Pd3(AsO4)2 (P-1)
functional: DFT-r2SCAN
50 K vibrational entropy: 25 J/(mol K)
100 K vibrational entropy: 77 J/(mol K)
200 K vibrational entropy: 179 J/(mol K)
298 K vibrational entropy: 265 J/(mol K)
600 K vibrational entropy: 455 J/(mol K)
1000 K vibrational entropy: 611 J/(mol K)

LuCuO2 (P63/mmc)
functional: DFT-r2SCAN
50 K vibrational entropy: 13.2 J/(mol K)
100 K vibrational entropy: 36.0 J/(mol K)
200 K vibrational entropy: 74.0 J/(mol K)
298 K vibrational entropy: 104.0 J/(mol K)
600 K vibrational entropy: 166.0 J/(mol K)
1000 K vibrational entropy: 215.2 J/(mol K)